DFT results

- Sc4CoPd3 in P4/mmm: DFT (r2SCAN) mean Bader basin volume (Sc) 10.9 Å³, mean Bader basin volume (Co) 21.6 Å³, mean Bader basin volume (Pd) 24.5 Å³
- Mn2 Na2 S3 in C2/c, monoclinic: DFT (r2SCAN) mean Bader basin volume (Na) 9.6 Å³, mean Bader basin volume (Mn) 13.9 Å³, mean Bader basin volume (S) 33.6 Å³
- Ba1 Mn2 O8 V2 in I41/acd, tetragonal: r2SCAN+U mean Bader basin volume (Ba) 23.5 Å³, mean Bader basin volume (Mn) 9.4 Å³, mean Bader basin volume (V) 7.5 Å³, mean Bader basin volume (O) 14.3 Å³
- Ru3 Ta1 in Imm2, orthorhombic: DFT (r2SCAN) mean Bader basin volume (Ta) 12.7 Å³, mean Bader basin volume (Ru) 15.1 Å³
- Al1 Pt4 Si3 in Pm, monoclinic: DFT (r2SCAN) mean Bader basin volume (Pt) 21.1 Å³, mean Bader basin volume (Al) 5.2 Å³, mean Bader basin volume (Si) 10.5 Å³
- TiAg4 in I4/m: DFT (r2SCAN) mean Bader basin volume (Ti) 11.5 Å³, mean Bader basin volume (Ag) 18.4 Å³
- I6 La1 Pu2 in C2/m, monoclinic: r2SCAN+rVV10 mean Bader basin volume (La) 24.6 Å³, mean Bader basin volume (Pu) 25.6 Å³, mean Bader basin volume (I) 46.1 Å³
- C28H46Pb in P-1, triclinic: r2SCAN+rVV10 mean Bader basin volume (Pb) 31.0 Å³, mean Bader basin volume (C) 9.3 Å³, mean Bader basin volume (H) 7.1 Å³
- B1 Er1 Ni4 in P6/mmm, hexagonal: DFT (r2SCAN) mean Bader basin volume (Er) 14.3 Å³, mean Bader basin volume (Ni) 12.4 Å³, mean Bader basin volume (B) 7.6 Å³
- Co4 Hf5 In1 in P4/mmm, tetragonal: DFT (r2SCAN) mean Bader basin volume (Hf) 15.0 Å³, mean Bader basin volume (Co) 17.7 Å³, mean Bader basin volume (In) 25.1 Å³
- BaMnGeS4 in Fdd2: r2SCAN+rVV10 mean Bader basin volume (Ba) 26.7 Å³, mean Bader basin volume (Mn) 14.4 Å³, mean Bader basin volume (Ge) 12.8 Å³, mean Bader basin volume (S) 31.0 Å³
- ordered RbBr0.625Cl0.375 in R-3m, rhombohedral: r2SCAN+rVV10 mean Bader basin volume (Rb) 29.4 Å³, mean Bader basin volume (Br) 48.1 Å³, mean Bader basin volume (Cl) 41.2 Å³